Computed values

Calculations on Ga3Zn2Mg8 in Cmmm, No. 65 with r2SCAN yield a bare Drude plasma energy of 4.99 eV, a minimum Drude plasma frequency over polarization directions of 4.42 eV, an energy of the lowest-lying plasmon of 11.83 eV, a LSPR quality factor −ε′/ε″ (λ = 633 nm) of 0.75, an αs (opaque sample) of 26 % and a fraction of daylight transmitted by a 10-nm-thick film of 20 %.
Calculations on Ba4GeBr4(001) surface in C2/m, No. 12 (10.0 Å film) with r2SCAN yield a γ_surf of 0.12 J m-2.
Calculations on TlSe-type GaInTe2 (at 4 GPa) with r2SCAN yield a wavenumber of the lowest-lying optical phonon at the Brillouin zone centre (negative if imaginary) of -51.36 cm⁻¹.
With r2SCAN, we obtain for FeMoV2 in P4/mmm, No. 123 a lightness (L*) of 82, a color coordinate a* of -2, a CIELAB b* of 1 and a CIE 1976 a,b chroma of 2.
Calculations on Ir3CoTi4 in I4/mmm, No. 139 with r2SCAN + SOC yield a Ti orbital moment for magnetization along the a axis of -0.007 μ_B and a Co orbital moment for magnetization along the a axis of 0.044 μ_B.
Calculations on Hg3Dy in P63/mmc, No. 194 with r2SCAN yield a σ_abs/V for a small spherical nanoparticle in water at λ = 400–700 nm of 20 μm²/μm³ and a σ_abs/V for a small spherical nanoparticle in water at λ = 700–1350 nm of 3.2 μm²/μm³.
With MACE-MPA-0 (machine-learned potential), we obtain for Si3N2O3 in Cmcm, No. 63 a cell volume per atom of 9.1 Å³/atom.
Calculations on Sc4RuAl3 in P4/mmm with r2SCAN yield an optical dielectric constant (real part, 633 nm) of 2.2 and an imaginary permittivity ε″ at 633 nm of 28.